Within MACE-MPA-0 (machine-learned potential), Mg₂La₂Sb₂N [I4/mmm] is found to have a GH of 37.46 GPa, a polycrystalline Young's modulus (Hill) of 93.57 GPa, a C11 of 101.4 GPa, a C12 of 59.47 GPa, a C13 of 29.07 GPa and a C33 of 121.2 GPa. Within r2SCAN+rVV10, Pd₃SnTe [Pmmn] is found to have an atomic volume of 18.9 Å³/atom. Within r²SCAN, Na₃In₃IrO₈ [R-3m] is found to have a n(In 5s) per atom summed over filled states of 0.6, a mean energy of the filled indium 5s states measured from the valence band edge of -5.78 eV, a n(In 5p) per atom summed over filled states of 0.7, a mean energy of the filled indium 5p states measured from the valence band edge of -4.40 eV, a n(Ir 5d) per atom summed over filled states of 6.7 and a mean energy of the filled iridium 5d states measured from the valence band edge of -3.13 eV. Within HSE06, KCaBiCl6 [P-31c] is found to have a computed band-gap energy of 5.21 eV.